DFT results

Zn4Al3 (P-1); r2SCAN; DOS at the Fermi level 0.28 per eV per atom
Ti2Pd6Au (C2/m); r2SCAN; DOS at the Fermi level 0.75 per eV per atom
Fe2Co2Ni5 (C2/m); r2SCAN; DOS at the Fermi level 0.76 per eV per atom
Sr2AuGeSi2 (Fmmm); r2SCAN; DOS at the Fermi level 0.11 per eV per atom
Ni2InGa2 (P-3m1); r2SCAN; DOS at the Fermi level 0.30 per eV per atom
BaPdSb2 (Cmcm); r²SCAN+rVV10; DOS at the Fermi level 0.29 per eV per atom
Mn2Fe3Zn (P4/mmm); r2SCAN; DOS at the Fermi level 0.45 per eV per atom
BaCoIrP2 (I-4m2); r2SCAN; DOS at the Fermi level 0.56 per eV per atom
Sr3Mg2Al7 (R-3m); r2SCAN; DOS at the Fermi level 0.40 per eV per atom
Ta2W (Cmcm); r2SCAN; DOS at the Fermi level 0.82 per eV per atom
LaGaBi2 (P4/mmm); r²SCAN+rVV10; DOS at the Fermi level 0.56 per eV per atom
Sc5PtGa4 (P4/mmm); r2SCAN; DOS at the Fermi level 0.36 per eV per atom
V5Mo2 (C2/m); r2SCAN; DOS at the Fermi level 1.14 per eV per atom
La3Rh2Si3 (Cmcm); r2SCAN; DOS at the Fermi level 0.64 per eV per atom
Ag3Bi2GeTe6 (C2/m); r²SCAN+rVV10; DOS at the Fermi level 0.27 per eV per atom
Mg3Rh2Au (P4/mmm); r2SCAN; DOS at the Fermi level 0.31 per eV per atom
Ni3Pt4Cu (Pmma); r2SCAN; DOS at the Fermi level 0.89 per eV per atom
UAl2Si (P4/mmm); r2SCAN; DOS at the Fermi level 0.53 per eV per atom
TiTa14W (Cmmm); r2SCAN; DOS at the Fermi level 1.21 per eV per atom
La2Sc4Ge3O2 (I4/mmm); r2SCAN; DOS at the Fermi level 0.32 per eV per atom
Mg8PdCu2 (C2/m); r2SCAN; DOS at the Fermi level 0.33 per eV per atom
MgRhIr2 (Imm2); r2SCAN; DOS at the Fermi level 0.47 per eV per atom
Ta2Ni3Ge (P63/mmc); r2SCAN; DOS at the Fermi level 0.51 per eV per atom
Ba6Au3O (Cmc21); r2SCAN; DOS at the Fermi level 0.80 per eV per atom